| compound | theory | remark | result |
|---|---|---|---|
| rhombohedral GaF3(01-12) covered by cubic YB12(110) | r2SCAN+rVV10 | this method failed a lab check: work of separation | work of separation (WoS) 1.30 J m⁻² |
| proustite Ag3AsS3(11-20) covered by cubic CsF(100) | r2SCAN+rVV10 | - | work of separation (WoS) 0.33 J m⁻²; shortest nearest-neighbour distance across the interface 2.22 Å; interfacial dipole -1.38 eV |
| orthorhombic Co2Si(001) covered by monoclinic Nb2Se3(10-1), fit 2 | r2SCAN+rVV10 | - | work of separation (WoS) 1.24 J m⁻²; shortest nearest-neighbour distance across the interface 2.27 Å; V_CPD 0.0449 eV |
| Im-3m Mo(110) on Ima2 Ca2Al2O5(010) | r2SCAN+rVV10 | this method failed a lab check: work of separation | work of separation (WoS) 1.90 J m⁻² |
| tetragonal Ba4Sb2O(001) covered by hexagonal BaAg5(11-21) | r2SCAN+rVV10 | this method failed a lab check: work of separation | work of separation (WoS) 0.894 J m⁻² |
| fluorite CaF2(111) covered by 4H-CdBr2(0001) [4H polytype], fit 2 | r2SCAN+rVV10 | - | work of separation (WoS) 0.192 J m⁻²; shortest nearest-neighbour distance across the interface 3.09 Å; interfacial dipole -0.130 eV |
| bcc W(110) covered by orthorhombic Pd3B(001), fit 2 | r2SCAN+rVV10 | - | work of separation (WoS) 4.34 J m⁻²; shortest nearest-neighbour distance across the interface 2.18 Å; V_CPD 0.0227 eV |
| tetragonal MoSi2(001) covered by cubic HfN(100) | r2SCAN+rVV10 | - | work of separation (WoS) 2.94 J m⁻²; shortest nearest-neighbour distance across the interface 1.86 Å; V_CPD -2.37 eV |
| cubic BAs(110) covered by β-BeO2H2(001) | r2SCAN+rVV10 | - | work of separation (WoS) 0.99 J m⁻²; shortest nearest-neighbour distance across the interface 1.52 Å; interfacial dipole -1.85 eV |
| rhombohedral MgTiO3(01-12) covered by trigonal Si3N4(10-10) | r2SCAN+rVV10 | - | work of separation (WoS) 2.33 J m⁻²; shortest nearest-neighbour distance across the interface 1.60 Å; interfacial dipole 0.848 eV |
| orthorhombic ZnSiN2(010) covered by cubic YB12(110) | r2SCAN+rVV10 | this method failed a lab check: work of separation | work of separation (WoS) 3.09 J m⁻² |
| rhombohedral LaAlO3(0001) covered by tetragonal FePt(101), fit 2 | r2SCAN+rVV10 | this method failed a lab check: work of separation | work of separation (WoS) 1.37 J m⁻² |
| fcc Al(110) covered by hexagonal Zr5Si3(10-10) | r2SCAN+rVV10 | - | work of separation (WoS) 3.20 J m⁻²; shortest nearest-neighbour distance across the interface 2.53 Å; V_CPD -0.68 eV |
| cubic GaN(110) covered by tetragonal Nb3Si2(100) | r2SCAN+rVV10 | this method failed a lab check: work of separation | work of separation (WoS) 2.58 J m⁻² |
| Re(0001)/TaN-terminated ε-TaN-structured TaN(0001) stack | r2SCAN+rVV10 | - | interfacial cleavage energy 3.50 J m⁻²; min(W_sep, 2γ_metal) 3.50 J m⁻²; contact angle 84.7 degrees; interfacial distance 1.93 Å |
| P21/m MoTe2(001) on Fm-3m TaN(100) | r2SCAN+rVV10 | - | work of separation (WoS) 1.24 J m⁻²; shortest nearest-neighbour distance across the interface 2.81 Å; V_CPD 1.58 eV |
| orthorhombic Si2N2O(110) covered by trirutile ZnSb2O6(101) | r2SCAN+rVV10 | - | work of separation (WoS) 2.06 J m⁻²; shortest nearest-neighbour distance across the interface 1.65 Å; interfacial dipole -0.163 eV |
| Na(110) on Ta2Si(112) (CuAl2 structure) | r2SCAN+rVV10 | - | interfacial cleavage energy 1.37 J m⁻²; min(W_sep, 2γ_metal) 0.53 J m⁻²; contact angle 0 degrees; interfacial distance 2.29 Å |
| cubic Na2S(111) covered by orthorhombic NiSi(011) | r2SCAN+rVV10 | this method failed a lab check: work of separation | work of separation (WoS) 0.72 J m⁻² |
| orthorhombic InGaN2(010) [wurtzite (10-10)] covered by cubic ZrB12(100) | r2SCAN+rVV10 | this method failed a lab check: work of separation | work of separation (WoS) 2.98 J m⁻² |
| Pnma SrIn2O4(100) on R-3m RbLuO2(0001) | r2SCAN+rVV10 | - | work of separation (WoS) 1.29 J m⁻²; shortest nearest-neighbour distance across the interface 2.63 Å; interfacial dipole 2.72 eV |
| Fdd2 PdF4(110) on P63/mmc WSe2(0001) | r2SCAN+rVV10 | - | work of separation (WoS) 0.555 J m⁻²; shortest nearest-neighbour distance across the interface 2.70 Å; interfacial dipole 3.56 eV |
| CaFe2O4-type SrIn2O4(001) covered by orthorhombic NiSi(001) | r2SCAN+rVV10 | this method failed a lab check: work of separation | work of separation (WoS) 2.33 J m⁻² |
| tetragonal BaAu2O4(110) covered by hexagonal WSe2(0001) | r2SCAN+rVV10 | - | work of separation (WoS) 0.48 J m⁻²; shortest nearest-neighbour distance across the interface 2.60 Å; interfacial dipole -1.25 eV |
| orthorhombic P(010) covered by tetragonal TlInTe2(100) | r2SCAN+rVV10 | - | work of separation (WoS) 0.230 J m⁻²; shortest nearest-neighbour distance across the interface 3.48 Å; interfacial dipole 0.0513 eV |
| trigonal InSiTe3(0001) covered by tetragonal TiAl3(101) | r2SCAN+rVV10 | this method failed a lab check: work of separation | work of separation (WoS) 1.28 J m⁻² |
| tetragonal InGaSb2(001) [zincblende (100)] covered by tetragonal Rb2CaH4(001) | r2SCAN+rVV10 | - | work of separation (WoS) 0.51 J m⁻²; shortest nearest-neighbour distance across the interface 1.79 Å; interfacial dipole -2.63 eV |
| tetragonal ZnSnP2(110) covered by monoclinic LaTaO4(100) | r2SCAN+rVV10 | - | work of separation (WoS) 0.887 J m⁻²; shortest nearest-neighbour distance across the interface 2.10 Å; interfacial dipole -1.43 eV |
| Fm-3m Pt(100) on P4mm BaTiO3(100) | r2SCAN+rVV10 | this method failed a lab check: work of separation | work of separation (WoS) 2.09 J m⁻² |
| P21/c LaVO4(001) on C2/m HgCdO2(100) | r2SCAN+rVV10 | - | work of separation (WoS) 0.99 J m⁻²; shortest nearest-neighbour distance across the interface 2.23 Å; interfacial dipole 0.70 eV |
| orthorhombic Mo2C(010) covered by tetragonal Sn(101) | r2SCAN+rVV10 | - | work of separation (WoS) 2.82 J m⁻²; shortest nearest-neighbour distance across the interface 2.27 Å; V_CPD -0.350 eV |
| tetragonal CdZnTe2(100) [zincblende (110)] covered by hexagonal WSe2(0001) | r2SCAN+rVV10 | - | work of separation (WoS) 0.218 J m⁻²; shortest nearest-neighbour distance across the interface 3.50 Å; interfacial dipole -0.0339 eV |